First-principles data

MnNi2Cu2 (I4/mmm)
functional: vdW-DF-C09
remark: other calculations of this phase find no net moment
net moment: 3.75 μB/formula unit

CaIrB2 (Pnma, No. 62)
functional: DFT-PBEsol
magnetic moment: 0.00 μB/formula unit

Nb4C3N (P63/mmc, No. 194)
functional: DFT-r2SCAN
magnetic moment: 0.00 μB/formula unit

TiSi2C2Sn (P3m1, No. 156)
functional: DFT-PBE
total spin moment: 0.37 μB/formula unit

Zr5CTe3 (Pmm2)
functional: DFT-r2SCAN
M_tot per f.u.: 0.00 Bohr magnetons

SnReS4 (P3m1, No. 156)
functional: TPSS
remark: another spin order may be lower
net moment per formula unit: 0.85 μB

Mn3Pd3Si2Ge (P-6, No. 174)
functional: WC
remark: another spin order may be lower
magnetic moment: 9.26 μB per formula unit

Li3AgCr2O6 (C2/m)
functional: DFT-r2SCAN
remark: another spin order may be lower
magnetic moment per formula unit: 4.00 μB

La2O(CN2)2 (C2/c)
functional: r2SCAN+rVV10
net moment: 0.00 μB/formula unit

Mg2Co3O8 (P63mc, No. 186)
functional: r2SCAN+U
total spin moment: 3.00 μB per formula unit

VAu2 (Cmcm, No. 63)
functional: LAK
remark: in its own antiferromagnetic order
net magnetic moment: 0.00 μB per formula unit

LaZnAl3 (I4mm, No. 107)
functional: DFT-r2SCAN
total magnetic moment: 0.00 μB per formula unit

SbAsSeS2 (P21/c, No. 14)
functional: r2SCAN+D4
net moment: 0.00 μB/formula unit

Mg2ZnNiO4 (Cmmm)
functional: DFT-r2SCAN
remark: not the ground state
magnetic moment: 2.0 μB per formula unit

YFe2B6 (Immm, No. 71)
functional: DFT-r2SCAN
total magnetic moment: 0.00 μB/formula unit

Sc6PdIn2 (P-62m, No. 189)
functional: DFT-r2SCAN
total spin moment: 3.3 μB/formula unit

Ce2PaUN4 (P2/m, No. 10)
functional: DFT-r2SCAN
total spin moment: 0.00 μB per formula unit

K2PdCl4 (P4/mmm)
functional: r2SCAN+rVV10
magnetic moment: 0.00 μB per formula unit

B2 CoFe (Pm-3m, No. 221)
functional: SCAN
net magnetic moment: 4.79 μB per formula unit

Y2C (R-3m)
functional: DFT (LDA)
total spin moment: 0.00 μB per formula unit

Ir4ZnB3 (Amm2, No. 38)
functional: DFT-r2SCAN
magnetic moment: 0.00 μB/formula unit

ScGa15As12P4 (R3m, No. 160)
functional: r2SCANh
magnetic moment per formula unit: 0.00 μB

gamma′-tetrairon mononitride (Pm-3m, No. 221)
functional: r2SCANh
net magnetic moment: 11.26 μB per formula unit

AlSn15O32 (Fmmm)
functional: B3LYP
remark: the magnetic order is undecided
magnetic moment: 1.00 μB per formula unit

Fe3Ir4 (I4/mmm, No. 139)
functional: DFT-r2SCAN
magnetic moment: 2.80 μB per formula unit

Be3B8O6N6 (Pmm2)
functional: DFT-r2SCAN
net moment: 0.00 μB/formula unit

D03 Fe3Ge
functional: optB88-vdW
M_tot per f.u.: 5.14 Bohr magnetons

CoAgCu2 (I4/mmm, No. 139)
functional: DFT-PBEsol
remark: not the ground state
magnetic moment: 1.46 μB per formula unit

Ac2RuPd (Fm-3m)
functional: DFT-r2SCAN
net magnetic moment: 0.00 μB per formula unit

MgAuGa4 (I4/mcm, No. 140)
functional: DFT-r2SCAN
magnetic moment per formula unit: 0.00 μB

Tb2TcIn (Fm-3m, No. 225)
functional: r2SCAN+rVV10
remark: 4f moments left out
magnetic moment: 0.00 μB/formula unit

melilite-type Ba2ZnGe2OS6
functional: r2SCAN+rVV10
net magnetic moment: 0.00 μB/formula unit